Computed values

BaHf4S8 (0001) in R-3m, top layer half a layer of Ba, then 4 S | r2SCAN+rVV10 | surface formation energy 0.44 J m-2
YAlGeO5 (201) in Pbam | DFT-r2SCAN | surface formation energy 1.34 J m-2
SnGe2Si in I-42d, (114) surface | DFT-r2SCAN (remark: may be polar) | surface formation energy 1.05 J m-2
SrNi2Al9 in P6/mmm, (11-20) surface, ending in half a plane of Al over 2 Al and SrNi2Al3 | DFT-r2SCAN | surface formation energy 1.24 J m-2